Computed values

at 0 K, r2SCAN gives RbBaLaTi3O9 (Pmn21) a largest clamped electro-optic coefficient of 85.15 pm/V, a n³r^S in the optimum orientation of 1074.9 pm/V and a largest clamped electro-optic figure of merit n³r/ε with ε along the field of 8.05 pm/V.
at 0 K, r2SCAN gives BaKP (No. 216) a largest clamped electro-optic coefficient of 11.43 pm/V, a n³r^S in the optimum orientation of 144.4 pm/V and a largest clamped electro-optic figure of merit n³r/ε with ε along the field of 14.60 pm/V.
at 0 K, r2SCAN gives NaCaYF6 (P3) a largest clamped electro-optic coefficient of 0.82 pm/V, a n³r^S in the optimum orientation of 2.8 pm/V and a largest clamped electro-optic figure of merit n³r/ε with ε along the field of 0.38 pm/V.
at 0 K, r2SCAN gives WTa2K2O9 (No. 156) a largest clamped electro-optic coefficient of 63.86 pm/V, a n³r^S in the optimum orientation of 713.1 pm/V and a largest clamped electro-optic figure of merit n³r/ε with ε along the field of 12.63 pm/V.
at 0 K, r2SCAN+rVV10 gives MoO3·2H2O (No. 4) a largest clamped electro-optic coefficient of 27.64 pm/V, a maximum n³r (clamped) of 174.0 pm/V and a clamped (n³r/ε)_max with ε along the field of 6.98 pm/V.
at 0 K, the Pockels tensor gives CaCsAs (No. 129) a largest clamped electro-optic coefficient of 0.00 pm/V, a clamped (n³r/ε)_max with ε along the field of 0.00 pm/V and a maximum n³r (clamped) of 0.00 pm/V.
at 0 K, r2SCAN predicts that NaHTe (No. 160) has a largest clamped electro-optic coefficient of 3.16 pm/V, a maximum n³r (clamped) of 26.4 pm/V and a clamped (n³r/ε)_max with ε along the field of 3.31 pm/V.
at 0 K, r2SCAN+rVV10 predicts that BiCdO2I (I4mm) has a largest clamped electro-optic coefficient of 5.10 pm/V, a maximum n³r (clamped) of 70.9 pm/V and a clamped (n³r/ε)_max with ε along the field of 4.99 pm/V.